First-principles data

Fm-3m PbS(111) on Pmn21 Cu2MgSiS4(010) was studied in r2SCAN+rVV10 with HSE06 band edges, where its VBO (PbS relative to Cu2MgSiS4) equals 1.75 eV.
a BeSiN2 (010) [Pna21]/AlTaO4 (010) [Pbcn] junction was studied in r2SCAN+rVV10 with HSE06 band edges, where its VBO (BeSiN2 relative to AlTaO4) equals 1.63 eV and its CBO (BeSiN2 relative to AlTaO4) equals 3.15 eV.
an Ag4SiO4 (101) [P42/n]/C (111) [Fd-3m] junction was studied in r2SCAN+rVV10 with HSE06 band edges, where its VBO (Ag4SiO4 relative to C) equals 0.519 eV.
a GeS (100) [Pnma]/NbRuSb (110) [F-43m] junction was studied in r2SCAN+rVV10 with HSE06 band edges, where its VBO (GeS relative to NbRuSb) equals -0.55 eV and its CBO (GeS relative to NbRuSb) equals 0.15 eV.
Within r2SCAN+rVV10 with HSE06 band edges, a CdTe (100) [F-43m]/SnSe (010) [Cmcm] junction is found to have a VBO (CdTe relative to SnSe) of -0.382 eV and a CBO (CdTe relative to SnSe) of 0.420 eV.
a SrGa2Te4 (010) [Cccm]/BaMg2P2 (0001) [P-3m1] junction was studied in r2SCAN+rVV10 with HSE06 band edges, where its VBO (SrGa2Te4 relative to BaMg2P2) equals 0.16 eV and its CBO (SrGa2Te4 relative to BaMg2P2) equals -0.75 eV.
a LaN (100) [Fm-3m]/Te (10-10) [P3121] junction was studied in r2SCAN+rVV10 with HSE06 band edges, where its VBO (LaN relative to Te) equals -0.62 eV and its CBO (LaN relative to Te) equals -0.39 eV.
P3121 GeO2(10-11) on R-3c GaF3(10-14) was studied in r2SCAN+rVV10 with HSE06 band edges, where its VBO (GeO2 relative to GaF3) equals 2.53 eV and its CBO (GeO2 relative to GaF3) equals 0.199 eV.
Within HSE, an AgAlSe2 (101) [I-42d]/AgInS2 (101) [I-42d] junction (remark: not checked against measurements) is found to have a VBO (AgAlSe2 relative to AgInS2) of 0.08 eV and a CBO (AgAlSe2 relative to AgInS2) of 0.94 eV.
Within r2SCAN+rVV10 with HSE06 band edges, Pbcm PbO(100) on P63/mmc WS2(0001) is found to have a VBO (PbO relative to WS2) of -0.220 eV and a CBO (PbO relative to WS2) of 1.18 eV.
a KO (110) [Cmce]/RuSi (110) [P213] junction was studied in r2SCAN+rVV10 with HSE06 band edges, where its VBO (KO relative to RuSi) equals -1.45 eV and its CBO (KO relative to RuSi) equals 2.09 eV.
Within r2SCAN+rVV10 with HSE06 band edges, a Li2CN2 (101) [I4/mmm]/SiO2 (100) [I-42d] junction is found to have a VBO (Li2CN2 relative to SiO2) of 2.33 eV and a CBO (Li2CN2 relative to SiO2) of -0.578 eV.